Computed values

Compound; Symmetry; Case; Theory; Remark; Result
hexagonal RhCu3Ga3 intermetallic; P63/m, #176; -; r2SCAN; -; "unscreened plasma energy of the conduction electrons 5.28 eV; minimum unscreened ħω_p over polarizations 4.32 eV; lowest plasmon energy 16.24 eV; plasmonic figure of merit −ε′/ε″ at 633 nm 0.18; solar absorptance of an opaque sample 37 %; luminous transmittance of a 10 nm thick film 28 %"
cubic Li2AuIn intermetallic; F-43m, #216; electrons; r²SCAN with spin–orbit coupling; The undoped crystal's own electrons and holes change the coefficient by 10 μV/K or more up to 10²¹ per cm³ at 300 K, up to 10²¹ at 600 K and up to 10²¹ at 900 K, and the second set's often at heavier doping and lower temperature too. Those values hang on the overlap, and on giving electrons and holes the same relaxation time. r2SCAN can close a real gap. HSE06 gives these bands no gap; "S (600 K, doping 1e+18 cm⁻³) -1 μV K⁻¹; S (600 K, doping 1e+19 cm⁻³) -1 μV K⁻¹; S (600 K, doping 1e+20 cm⁻³) -1 μV K⁻¹; S (600 K, doping 1e+21 cm⁻³) 0 μV K⁻¹"
monoclinic cesium beryllium oxide (Cs4Be3O5); C2/c, #15; -; HSE06; -; calculated band gap Eg 4.77 eV
NdBO3; Pnma; at 600 K; r2SCAN; -; "κL,a 2.2 W/mK; κL along b 2.1 W/mK; lattice thermal conductivity along the c axis 2.2 W/mK"
monoclinic Pt3Ag intermetallic; C2/m, #12; -; HSE12; -; density of electronic states g(E) within roughly 0.4 eV on either side of the Fermi level 0.625 states/eV per atom
tetragonal sodium lead actinium sulfide (NaPb2AcS4); I4/mmm, #139; -; r²SCAN+rVV10 shifted to the HSE06 gap; -; "calculated offset of the absorption onset above the band gap 0.16 eV; direct-transition absorption onset at α = 10 × 10⁴ cm⁻¹ 2.30 eV; absorption coefficient at 589 nm from direct transitions 6.4 per μm; limiting efficiency of a 0.5-micrometre-thick solar cell based on the direct absorption spectrum 28.3 %"
monoclinic Rb8O3F2; C2/m, #12; -; r²SCAN+rVV10; -; ΔEf -1.60 eV/atom
orthorhombic (SCl3)(AsF6); P212121, #19; -; HSE06; -; "calculated direct gap Eg^dir 5.23 eV; calculated electronic band gap Eg with SOC included 5.21 eV"
rhombohedral magnesium manganese chloride (Mg3MnCl8); R-3m, #166; -; r²SCAN+U+rVV10; -; atomic volume 22.3 Å³/atom
monoclinic BaB2Se4; Cc, #9; Se-site vacancy (V(Se)), 4a site (0.1, 0.22, 0.53), most favorable growth conditions for the defect; r²SCAN+rVV10 with HSE06 band edges; -; "defect formation energy of the +2 charge state for EF at the valence band edge 0.60 eV; defect formation energy of the 0 charge state for EF at the valence band edge 3.39 eV"
β-(InxGa1−x)2O3 (x = 0.125)/β-(AlxGa1−x)2O3 (x = 0.625) interface, (001) orientation, at the in-plane lattice constant of β-Al0.25Ga1.75O3; -; -; a dielectric-dependent hybrid with spin–orbit coupling; this method failed a lab check: barrier for holes; ΔEv (β-In0.25Ga1.75O3 relative to β-Al1.25Ga0.75O3) 0.217 eV
TmMo6Se8 Chevrel phase(01-12) surface; -; Se termination above Se and Mo; r2SCAN; -; outward displacement of the outermost Se atoms relative to the slab centre 0.15 angstrom